YFI2 (space group P63/mmc) / rVV10 / unit cell volume (8 atoms): 226.8 Å³
HgCd₄Te₅ (space group I-4, tetragonal) / HSE / cell volume V: 706.6 Å³ / number of atoms in the cell: 20
NbRu2Al (space group Fm-3m) / rMS-RPBEl / unit cell volume (16 atoms): 233.5 Å³
BaMgAu₂As₂ (space group P-3m1, trigonal) / PET-OMat-S (machine-learned potential) / conventional cell volume (6 atoms): 140.5 Å³ / volume per atom: 23.42 Å³
åkermanite-type Sr₂CoSi₂O₇ / r2SCAN+U / conventional cell volume: 333.6 Å³ / number of formula units Z: 2
TiNbAu (space group P4/nmm, tetragonal) / r2SCAN+SOC / cell volume V (6 atoms): 103.0 Å³ / volume per atom: 17.17 Å³
NaLi₅F₆ (space group C2/m, monoclinic) / r²SCAN / cell volume: 209.0 Å³ / number of atoms in the cell: 24 / volume per atom: 8.710 Å³
CuAu-ordered CuAlSe₂ / r2SCAN+rVV10 / cell volume (4 atoms): 85.16 Å³
PdAg₆Sn₄Si₆As₁₂ (space group I-43m, cubic) / r²SCAN / volume of the conventional unit cell (58 atoms): 1328 Å³
YGaAl₂ (space group P4/mmm, tetragonal) / r²SCAN / unit-cell volume (4 atoms): 76.09 Å³
Zn₂GeAs₄ (space group Pnma, orthorhombic) / r²SCAN / conventional cell volume (Z = 4): 607.6 Å³ / volume per atom: 21.70 Å³
BaScThZrN₄ (space group P2/m, monoclinic) / r²SCAN / cell volume V (8 atoms): 121.6 Å³
Ca4Y4Mn3SnNb4O24 (space group P1) / r²SCAN / volume of the conventional unit cell (40 atoms): 500.4 Å³
Ta₂VFe (space group Pm-3m, cubic) / PET-OMat-S (machine-learned potential) / unit cell volume: 239.7 Å³ / number of atoms in the cell: 16
MgGeN2 (space group R3m) / LAK / cell volume V (hexagonal axes, Z = 3): 146.5 Å³
NaLi2ScP2 (space group P-3m1) / PET-OMat-S+D3(BJ) (machine-learned potential) / unit cell volume (Z = 1): 92.36 Å³